We ran DFT (r2SCAN) on Ti2V6AgO13 (P1) (remark: another spin order may be lower) and found that its magnetic moment per formula unit is 9.00 μB.
When Ba2AlSe4 (No. 14) is calculated with r2SCAN+rVV10, the net magnetic moment is 0.00 μB/formula unit.
We ran DFT-PBE on CaPb2TeO6 (No. 14) and found that its net magnetisation per formula unit is 0.00 Bohr magnetons.
When HgZnSb2 (No. 11) is calculated with r2SCAN+rVV10, the magnetic moment is 0.00 μB per formula unit.
We ran DFT (r2SCAN) on ScNbSb (No. 139) and found that its net moment is 0.00 μB/formula unit.
We ran DFT (r2SCAN) on chalcopyrite copper thiogallate and found that its net magnetisation per formula unit is 0.00 Bohr magnetons.
We ran r2SCAN+rVV10 on Dy2NiSb4 (No. 115) (remark: 4f moments left out) and found that its magnetic moment is 0.00 μB/formula unit.
When double perovskite Ba2DySbO6 is calculated with DFT-PBE (remark: 4f moments left out), the total spin moment is 0.00 μB/formula unit.
When ZrFeGe2 (No. 55) is calculated with DFT (r2SCAN), the total magnetic moment per formula unit is 0.00 μB.
We ran r2SCANh on Ca2BN2Cl (No. 166) and found that its total magnetic moment per formula unit is 0.00 μB.
When chalcopyrite magnesium germanium diphosphide is calculated with DFT (r2SCAN), the magnetic moment is 0.00 μB per formula unit.
When TaON (I41md) is calculated with HSE06+D3, the net moment per formula unit is 0.00 μB.